Simulation summary

hexagonal gallium(III) sulfide (P61, no. 169) was studied in DFT-r2SCAN (remark: signs depend on the cell's orientation), where its ions' part of the Pockels coefficient (r33) equals 1.65 pm/V, its ions' part of the Pockels coefficient (r13) equals -1.05 pm/V, its ions' part of the Pockels coefficient (r51) equals -0.36 pm/V and its ions' part of the Pockels coefficient (r41) equals 0.19 pm/V. Within DFT-r2SCAN, SmNiIn (P-62m) is found to have a colour CIELAB (L*) of 80, a colour CIELAB (a*) of -2, a colour CIELAB (b*) of 3 and a colour CIELAB (C*) of 3.